First-principles data

r2SCAN+rVV10 run on KLi2AgBr4 (I-42m) finished: V/N = 30.4 Å³/atom